Simulation summary

| crystal | space group | method | result |
|---|---|---|---|
| tetragonal MgMo3 | P4/nmm | r²SCAN | cell volume (Z = 2) 134.6 Å³ |
| cubic titanium arsenide | Fm-3m | r²SCAN | volume of the conventional unit cell (Z = 4) 139.0 Å³ |